Simulation summary

Formula & Symmetry & Method & Result \\
\hline
In1 Ni3 Sn2 & No. 191 & SG4 & cell volume 100.7 Å³; number of atoms in the cell 6; volume per atom 16.78 Å³ \\
Ag1 Mg1 Se4 Zn2 & No. 40 & PET-OMat-S (machine-learned potential) & unit cell volume (32 atoms) 808.3 Å³ \\
Ni3 Pd13 & No. 38 & r²SCAN & unit-cell volume 459.2 Å³; number of atoms in the cell 32 \\
As1 In2 Ni4 Sb1 Ti4 & No. 82 & r2SCAN+rVV10 & volume of the conventional unit cell (24 atoms) 393.3 Å³ \\